Computed values

Pd3AuAl2 (P21/m) by r²SCAN => reflectance (450 nm) 48 %, reflectance (550 nm) 56 %, reflectance (633 nm) 64 %, reflectance (650 nm) 66 %
AlZn5 (Cmmm, no. 65) by r²SCAN => mean Bader basin volume (Zn) 15.1 Å³, mean Bader basin volume (Al) 12.6 Å³
NiLaO6I (P312, no. 149) by LDA+U => magnetic moment 0.22 μB/atom
ZnGa2Se4 (P-42m) by r2SCAN+SOC => undoped conductivity over relaxation time (900 K) 0.00037 ×10¹⁸ per Ω m s
Cu2GeTe3 (Imm2) by r2SCAN+rVV10 => density 6.11 g/cm³, energy above competing phases 15 meV/atom, cohesive energy 3.40 eV/atom, states at Fermi level 0.16 per eV per atom [experiment: Cu2GeTe3 (tetragonal): density = 5.95 g/cm³ (experimental, not X-ray)]
MnAu3S4 (I-42m) by MACE-MPA-0 (machine-learned potential) (remark: doubtful: it relaxed to a cell whose proportions differ from the given one's by over 8%) => formation energy -0.07 eV/atom
RhNiLaGe2 (I-4m2, no. 119) by r²SCAN => reflectance (450 nm) 44 %, reflectance (550 nm) 45 %, reflectance (633 nm) 44 %, reflectance (650 nm) 44 %
RhAg3Cl8 (C222, no. 21) by r2SCAN+rVV10 => largest spin moment within a sphere 0.33 μB
Mg4Te3S (Pmn21, no. 31), (010) slab, outermost layer Mg, subsurface Te by r2SCAN+rVV10 => outer atoms move out from slab middle (Mg) -0.65 Å
stannite GaZn2CuS4 by r²SCAN => electron Frohlich coupling 0.386, electron polaron binding 16 meV, electron polaron mass 0.20 m_e, hole Frohlich coupling 0.849, hole polaron binding 35 meV, mean longitudinal polar phonon 41 meV
AcTl2SbTe4 (P2/m, no. 10) by HSE => calculated least direct gap 1.15 eV, calculated band gap with spin-orbit coupling 0.07 eV, calculated least direct gap with spin-orbit coupling 0.80 eV
Pb15TiO17 (Pmm2) by r2SCAN+rVV10 shifted to the HSE06 gap => calculated onset above band gap 1.39 eV, onset of direct absorption at 10 per μm 3.68 eV, direct absorption at 589 nm 0.00 per μm, efficiency of an ideal solar cell 0.5 μm thick by direct absorption 1.5 %